Calculated properties

compound; space group; functional; result
Pb2GaO3Br; P3; r2SCAN+rVV10; "unit-cell volume 154.7 Å³; number of atoms in the cell 7"
Ag15P4S16Cl3; I-43d; HSE06; "conventional cell volume 3386 Å³; number of formula units Z 4"
CoAl; P3m1; PET-OMat-S (machine-learned potential); unit cell volume (6 atoms) 76.26 Å³
YInTeO6; P321; r²SCAN; "unit cell volume 352.6 Å³; number of atoms in the cell 27"